Rb2YOsO6 (space group Fm-3m)
functional: r²SCAN
net magnetic moment μ: 0.00 μ_B/atom

MnTeSe (space group F-43m)
functional: r²SCAN
net magnetic moment μ: 0.00 μ_B/atom